First-principles data

At the r2SCAN+rVV10 level, Tl$_{2}$Pb$_{2}$O$_{3}$ (I2$_{1}$3, no. 199) shows a total magnetic moment per formula unit of 0.00 μB.